Computed values

Calculations on Rb2LiPO4 (Cmc21) (at 300 K) with r²SCAN yield a median mean free path of heat carriers of 7.9 nm, a median group velocity of heat-carrying phonons of 1.9 km/s and a median lifetime of heat-carrying phonons of 3.6 ps.
With r²SCAN, we obtain for monoclinic Hf4AuSb (C2/m) a density of states at the Fermi level of 0.51 per eV per atom.
With r²SCAN, we obtain for orthorhombic HfCoB4 (Cmmm) a volume per atom of 8.6 A^3/atom.
With r²SCAN, we obtain for a tetragonal BaFe2P2(101) slab (I4/mmm) (terminated by half a layer of Ba, with Fe beneath) a Fe magnetic moment (topmost sites, within atomic spheres) of 2.57 μ_B.
Calculations on monoclinic Cu2NiF8 (P21/c) with r2SCAN+U yield an energy above the convex hull of 92 meV atom⁻¹ and a density of 4.37 g/cm³.
Calculations on orthorhombic barium magnesium fluoride (Cmc21) with vdW-DF2 yield a polycrystalline shear modulus G of 30.0 GPa, an aggregate Young's modulus of 76.7 GPa, an effective isotropic Poisson ratio of 0.279, a C11 of 124 GPa, a C12 of 34.3 GPa and a C13 of 62.4 GPa. In the lab, it shows a shear modulus of 33.18 GPa (orthorhombic, 293 K, Hill average of measured single-crystal constants, ultrasonic pulse) and a Poisson's ratio of 0.269 (orthorhombic, 293 K, Hill average of measured single-crystal constants, ultrasonic pulse).
With r2SCAN+U, we obtain for monoclinic RbWO(P2O7) (P21/c) an effective valence band density of states (300 K) of 4.5e+20 per cm³, an energy separation to the next valence band of the same spin of 0.00 eV and an energy spacing ΔE between the α- and β-spin valence-band tops of 1.91 eV.
Calculations on cubic CrMnRuSi (F-43m) with r²SCAN yield a heat of formation of -0.41 eV atom⁻¹.